Computed values

Cs2NaSbBr6 in #225 | r²SCAN+rVV10 | calculated direct band gap with SOC 2.89 eV
Ba6Al2O9 in #87 | r²SCAN+rVV10 | ΔE_f -3.09 eV atom⁻¹
RbBiPo2 in #166 | r²SCAN+rVV10 shifted to the HSE06 gap | refractive index for 589 nm light polarised normal to the c axis 4.73 | refractive index at 589 nm for light polarized along c 4.39
Fe3Pd in #225 | r²SCAN | E_form of the lowest-energy stoichiometric antisite pair -0.38 eV